Simulation summary

formula	symmetry	method	result
rock-salt titanium(III) nitride	-	MEAM (force field)	unit cell volume (8 atoms) 76.17 Å³
monoclinic red copper oxide	P2₁/m, #11	r2SCAN meta-GGA	unit cell volume 74.82 Å³; number of atoms in the cell 6; volume per atom 12.47 Å³
orthorhombic strontium magnesium tetrafluoride	Cmc2₁, #36	r2SCAN meta-GGA	unit cell volume 318.5 Å³; number of formula units Z 4
cubic caesium lead bromide	-	r2SCAN meta-GGA	unit cell volume (5 atoms) 208.9 Å³; volume per atom 41.78 Å³